Si(100)–Ru2Si interface, with interfacial La | r²SCAN with HSE06 band edges (remark: this method failed its lab check) | electron barrier: 0.16 eV | hole barrier: 0.96 eV
Ba2La(CO3)3F in P21/m, (001) surface, ending in BaF over 2 O | r²SCAN | tensile surface stress averaged over directions: 0.0 N/m
SrZn3Ga in I4mm, no. 107 | HSE06 | density of states within about 0.2 eV of the Fermi level: 0.384 states/eV per atom
GaAs, Co_i center | DD-RSH-CAM (remark: further charges may be stable) | transition level above valence band (+2/+1): 0.42 eV | transition level below conduction band (+2/+1): 1.11 eV
beta-BiNbO4, (001) surface plane, O termination above Bi | r²SCAN | empty surface states below conduction bottom: 0.14 eV | tensile surface stress averaged over directions: 0.7 N/m
ZrAuGa in P-6m2 | r²SCAN | mean interband ε2 from 800 to 2500 nm: 19
Ta3WB3 in R3m, no. 160 | r²SCAN | volume: 13 Å³ per atom
a-Ge48S47Se5 | r²SCAN+rVV10 (remark: a learned potential made the glass) | density: 3.71 g/cm³